Simulation summary

[r2SCAN+D4] Li4HF3 [Pm-3m], +0.75% shear strain between [110] and [001]: softest optical mode frequency at q = 0 (negative if unstable) = 247.6 cm^-1, average high-frequency dielectric constant = 2.228, long-wavelength index of refraction (isotropic average) = 1.493
[DFT-r2SCAN] LiMg2Nb3B12 [P6/mmm, hexagonal]: E_form = -0.5 eV per atom
[GLLB-SC] Cd3Hg2Zn3S8 [P3m1, trigonal], -1.5% strain applied along the [0001] axis: theoretical min. direct gap = 1.611 eV
[r2SCAN+rVV10] C15H10ClNO [P-1, triclinic]: E_form = 0.0 eV per atom
[DFT-r2SCAN] PrNi [Cmcm] (remark: metallic, and in good metals electrons carry most of the heat): Pugh ratio (K/G) = 3.92, speed of longitudinal sound waves = 3.35 km/s, shear sound velocity = 1.46 km/s, average speed of sound = 1.65 km/s, Debye temperature TD = 174 K, minimum lattice thermal conductivity κ_min = 0.44 W m⁻¹ K⁻¹
[DFT-r2SCAN] Fe3Ru [Pmmn, orthorhombic]: average QTAIM atomic volume of Fe = 11.2 Å3, average QTAIM atomic volume of Ru = 16.4 Å3
[r2SCAN+U] Li2FeTeO6 [P1, triclinic]: E above hull = 102 meV per atom, density = 5.01 g cm⁻³, formation energy per atom including spin-orbit coupling = -1.559 eV per atom
[r2SCAN+rVV10 with HSE06 band edges] ZrSSe/HfS2 vdW heterojunction: ΔEc (ZrSSe relative to HfS2) = -0.0775 eV
[SCAN+rVV10] CoSb2-type IrN2, +2.4% strain applied along the [010] axis: theoretical min. direct gap = 1.229 eV
[DFT-PBEsol] zinc-blende NiN, using the MnN cell parameters: magnetization M = 0.0 μB per atom
[HSE06 without dispersion (on r2SCAN+rVV10's structures)] As2Te3 [P-31c], scheme: MBD, parts: layers: E_exf (HSE06, no dispersion) = 0.0 meV/Å^2
[DFT-r2SCAN] (001)-oriented Ca4GeN4 surface [P21/c, monoclinic], top layer Ca, then N, from the bulk band edges: surface IP = 2.3 eV